{"formula": "V6SnSb", "sg": "Pm-3", "xc": "PBEsol+SOC", "superconducting Tc for a Coulomb pseudopotential of 0.10 [K]": 4.7, "superconducting Tc for a Coulomb pseudopotential of 0.16 [K]": 2.0}